First-principles data

[r²SCAN with hybrid band edges] amorphous Ti0.7Ga0.3O1.35N0.34 on 4H-SiC (remark: a learned potential made the glass): hole barrier height = 1.18 eV
[r²SCAN with HSE06 band edges] crystalline Mo3W on an a-ZrO2 substrate, with 7 interfacial O atoms per nm² (remark: a learned potential made the glass; doubtful): ΦBp = 3.644 eV
[r²SCAN with HSE06 band edges] crystalline Nb3Au on amorphous Al2O3 with 4.5 O/nm² between them (remark: a learned potential made the glass; doubtful): ΦBp = 3.943 eV
[r²SCAN with HSE06 band edges] In on amorphous Al2O3 (remark: a learned potential made the glass; doubtful): ΦBp = 4.50 eV
[r²SCAN with HSE06 band edges] Mg3Au on an a-SiO2 substrate (remark: a learned potential made the glass; doubtful): ΦBp = 5.89 eV
[r²SCAN with HSE06 band edges] largely disordered HfPt on an a-HfO2 substrate, with 2 interfacial O atoms per nm² (remark: a learned potential made the glass; doubtful): ΦBp = 4.391 eV
[r²SCAN+rVV10 with HSE06 band edges] monolayer PbI2 on Ru(10-10) (remark: the sheet didn't stay whole; this method failed a lab check: a barrier's change between two contacts, against spectra): ΦBp = 1.65 eV
[r²SCAN+rVV10 with HSE06 band edges] cubic Mo3Si(111) on top of rhombohedral Bi2Se3(0001) (remark: this method failed a lab check: a barrier's change between two metals on one substrate): ΦBp = 0.848 eV